ψ-In2Au3 was studied in DFT-r2SCAN (remark: has imaginary modes), where its most imaginary phonon frequency equals -24 cm-1 and its highest phonon frequency equals 155 cm-1.